Simulation summary

r²SCAN run on Li2CuVSe2S2 in #3 finished: total spin moment = 0.00 μB/formula unit